r2SCAN gives ZnHf3N2 [P63/mmc] a shear elastic modulus of 98.3 GPa, an elastic modulus (E) of 250 GPa, a transverse contraction ratio of 0.27, a volumetric mass density of 12.3 g/cm^3, a hydrostatic bulk modulus of 182 GPa and a universal anisotropy factor AU of 0.46.
r2SCAN+rVV10 predicts that hexagonal Co₂CuSnGe [P6̄m2] has a shear elastic modulus of 54 GPa and an elastic modulus (E) of 143 GPa.
r2SCAN+rVV10 predicts that KNbSe2 [P63/mmc] has a shear elastic modulus of 43 GPa and an elastic modulus (E) of 106 GPa.
r2SCAN predicts that tetragonal Pd₅Cu₄In [P4/mmm] has a shear elastic modulus of 50.5 GPa, an elastic modulus (E) of 138 GPa, a transverse contraction ratio of 0.36, a volumetric mass density of 10.7 g/cm^3, a hydrostatic bulk modulus of 165 GPa and a universal anisotropy factor AU of 3.8.
r2SCAN predicts that cubic Ca₄Ru₆O₁₉ [I23] has a shear elastic modulus of 37 GPa and an elastic modulus (E) of 100 GPa.
r2SCAN predicts that monoclinic Y₆GeSe₅ [C2/m] has a shear elastic modulus of 46.0 GPa, an elastic modulus (E) of 115 GPa, a transverse contraction ratio of 0.26, a volumetric mass density of 5.70 g/cm^3, a hydrostatic bulk modulus of 78.7 GPa and a universal anisotropy factor AU of 1.2.
r2SCAN+rVV10 gives orthorhombic C₆H₁₀O [P2₁2₁2₁] a shear elastic modulus of 6.2 GPa, an elastic modulus (E) of 15.6 GPa, a transverse contraction ratio of 0.27, a volumetric mass density of 1.23 g/cm^3, a hydrostatic bulk modulus of 11.2 GPa and a universal anisotropy factor AU of 0.76.
r2SCAN gives orthorhombic Ba₆Au₅ [Immm] a shear elastic modulus of 12.6 GPa, an elastic modulus (E) of 33.3 GPa, a transverse contraction ratio of 0.32, a volumetric mass density of 7.89 g/cm^3, a hydrostatic bulk modulus of 30.5 GPa and a universal anisotropy factor AU of 0.45.
r2SCAN gives MgRu6P4 [P-6m2] a shear elastic modulus of 99.9 GPa, an elastic modulus (E) of 264 GPa, a transverse contraction ratio of 0.32, a volumetric mass density of 8.40 g/cm^3, a hydrostatic bulk modulus of 246 GPa and a universal anisotropy factor AU of 0.23.
PBEsol gives cubic Y₄BS₃ [Pm3̄m] a shear elastic modulus of 67 GPa and an elastic modulus (E) of 165 GPa.
r2SCAN predicts that hexagonal GdHg₃ [P6₃/mmc] has a shear elastic modulus of 17.2 GPa, an elastic modulus (E) of 47.4 GPa, a transverse contraction ratio of 0.38, a volumetric mass density of 13.2 g/cm^3, a hydrostatic bulk modulus of 66.6 GPa and a universal anisotropy factor AU of 0.47.
r2SCAN predicts that hexagonal Y₃Mg₃RhGa₂ [P6̄2m] has a shear elastic modulus of 38.3 GPa, an elastic modulus (E) of 96.9 GPa, a transverse contraction ratio of 0.27, a volumetric mass density of 4.88 g/cm^3, a hydrostatic bulk modulus of 69.4 GPa and a universal anisotropy factor AU of 0.65.